Calculated properties

Na2GaAlTe4 (I-42m) | r²SCAN | cell volume: 468.5 Å³ | number of formula units Z: 2 | volume per atom: 29.28 Å³
Ga(NO2)(NO3)4 (C2) | r²SCAN+rVV10 | cell volume (Z = 2): 485.6 Å³